{"formula": "MnTaMoO6", "sg": "P42nm", "case": "at 300 K", "xc": "r²SCAN+U", "lattice contribution to the thermal conductivity [W/m-K]": 4.6, "κL (isotopically pure) [W/m-K]": 4.6, "lattice thermal conductivity at a grain size of 100 nm [W/m-K]": 3.4, "phonon thermal diffusivity [mm²/s]": 1.7, "constant-volume volumetric heat capacity ρc_v [MJ/(m³ K)]": 2.75, "Cv-weighted anharmonic phonon linewidth as % of frequency": 3.0}
{"formula": "monoclinic BaSr5Te6", "sg": "C2/m, No. 12", "case": "at 300 K", "xc": "r²SCAN+rVV10", "κL,a [W/m-K]": 6.8, "phonon thermal conductivity along b [W/m-K]": 6.2, "lattice thermal conductivity along the c axis [W/m-K]": 6.9}
{"formula": "hexagonal Ba3O9Sc2Te", "sg": "P63mc, No. 186", "case": "at 600 K", "xc": "DFT (r2SCAN)", "κL,a [W/m-K]": 1.5, "phonon thermal conductivity along b [W/m-K]": 1.5, "lattice thermal conductivity along the c axis [W/m-K]": 1.2}
{"formula": "protoenstatite (magnesium metasilicate)", "case": "at 300 K", "experiment": "MgSiO3 (enstatite, Pbca): thermal conductivity 4.34 W/(m K) (293 K)", "xc": "DFT (r2SCAN)", "κL,a [W/m-K]": 3.3, "phonon thermal conductivity along b [W/m-K]": 3.8, "lattice thermal conductivity along the c axis [W/m-K]": 8.8}
{"formula": "hexagonal VSe (vanadium monoselenide)", "sg": "P63/mmc, No. 194", "case": "at 600 K", "xc": "DFT (r2SCAN)", "lattice contribution to the thermal conductivity [W/m-K]": 8.4, "κL (isotopically pure) [W/m-K]": 8.6, "lattice thermal conductivity at a grain size of 100 nm [W/m-K]": 6.9, "phonon thermal diffusivity [mm²/s]": 3.8, "constant-volume volumetric heat capacity ρc_v [MJ/(m³ K)]": 2.21, "Cv-weighted anharmonic phonon linewidth as % of frequency": 1.6}
{"formula": "RuAsTe", "sg": "P21/c", "case": "at 300 K", "xc": "DFT (r2SCAN)", "κL,a [W/m-K]": 18, "phonon thermal conductivity along b [W/m-K]": 19, "lattice thermal conductivity along the c axis [W/m-K]": 20}
{"formula": "NiAs-type MnSe", "sg": "P63/mmc", "case": "at 300 K", "xc": "DFT (r2SCAN)", "κL,a [W/m-K]": 2.5, "phonon thermal conductivity along b [W/m-K]": 2.5, "lattice thermal conductivity along the c axis [W/m-K]": 3.2}
{"formula": "trigonal ordered Mg0.5Zn0.5O", "sg": "P3m1, No. 156", "case": "at 300 K", "xc": "DFT (r2SCAN)", "κL,a [W/m-K]": 51, "phonon thermal conductivity along b [W/m-K]": 51, "lattice thermal conductivity along the c axis [W/m-K]": 36}